Simulation summary

When a missing phosphorus atom in Mg3 P8 Si6 [P4_332, cubic] (reduced coordinates (0.11, 0.14, 0.38), position 24e) is calculated with r2SCAN with HSE06 band edges (remark: further charges may be stable), the unpaired electrons (charge +1) is 0.00, the unpaired electrons (charge 0) is 1 and the unpaired electrons (charge -1) is 0.00.

We ran r2SCAN with HSE06 band edges on N on O's site in Y3BiO7 [P-1] (site 2i at 0.3 0.07 0.51) and found that its unpaired electrons (charge +3) is 0.00, its unpaired electrons (charge +1) is 0.00, its unpaired electrons (charge 0) is 1 and its unpaired electrons (charge -1) is 0.00.

We ran r2SCAN+rVV10 with HSE06 band edges on P on Si's site in ZnSiSb2 [I-42d] and found that its unpaired electrons (charge +1) is 0.00, its unpaired electrons (charge 0) is 1 and its unpaired electrons (charge -1) is 0.00.

When a missing bismuth atom in Ba2 Bi2 O7 [Imma, orthorhombic] (crystallographic site 4d, (x, y, z) = (0.25, 0.25, 0.75)) is calculated with r2SCAN with HSE06 band edges (remark: further charges may be stable), the unpaired electrons (charge +3) is 0.00, the unpaired electrons (charge +2) is 3 and the unpaired electrons (charge +1) is 2.

When a missing oxygen atom in Co1 Nb1 O4 [C2/m, monoclinic] (Wyck. 4i, x/a = 0.26, y/b = 0, z/c = 0.64) is calculated with r2SCAN with HSE06 band edges (remark: further charges may be stable), the unpaired electrons (charge +1) is 1 and the unpaired electrons (charge 0) is 0.00.

We ran r2SCAN+rVV10 with HSE06 band edges on a substitutional gallium impurity at the tin site in F4 Sn1 [I4/mmm, tetragonal] (remark: further charges may be stable) and found that its unpaired electrons (charge 0) is 1 and its unpaired electrons (charge -1) is 0.00.

We ran r2SCAN with HSE06 band edges on a substitutional fluorine impurity at the sulfur site in Cu1 In1 S3 Sr1 [P2_1/m, monoclinic] (reduced coordinates (0.56, 0.25, 0.84), position 2e) and found that its unpaired electrons (charge +1) is 0.00, its unpaired electrons (charge 0) is 1, its unpaired electrons (charge -1) is 0.00 and its unpaired electrons (charge -3) is 0.00.

We ran r2SCAN with HSE06 band edges on interstitial barium in Ag1 Ba1 O9 P3 [P2_12_12_1, orthorhombic] (remark: further charges may be stable) and found that its unpaired electrons (charge +2) is 0.00, its unpaired electrons (charge +1) is 1 and its unpaired electrons (charge 0) is 0.00.